Calculated properties

Ca2BiF (space group P21/c) / r2SCAN + spin-orbit coupling (remark: The undoped crystal's own electrons and holes change the coefficient by 10 μV/K or more up to 10¹⁸ per cm³ at 900 K, and the second set's often at heavier doping and lower temperature too. Those values hang on the gap, and on giving electrons and holes the same relaxation time. r2SCAN usually makes a gap too narrow) / intrinsic conductivity per unit relaxation time (σ/τ) along the best-conducting principal axis at T = 600 K 0.00024 ×10¹⁸ per Ω m s / intrinsic conductivity per unit relaxation time (σ/τ) along the best-conducting principal axis at T = 900 K 0.014 ×10¹⁸ per Ω m s / undoped σ/τ along the second-best conducting axis at 600 K 0.00021 ×10¹⁸ per Ω m s / undoped σ/τ along the second-best conducting axis at 900 K 0.012 ×10¹⁸ per Ω m s / smallest eigenvalue of the σ/τ tensor at zero doping and 600 K 1.4e-05 ×10¹⁸ per Ω m s / smallest eigenvalue of the σ/τ tensor at zero doping and 900 K 0.0013 ×10¹⁸ per Ω m s
Be2Sn2P3Bi (space group C2) / PET-MAD-S 1.6 (machine-learned potential) / min. optical phonon freq. at Γ (imag. as negative) 83.99 1/cm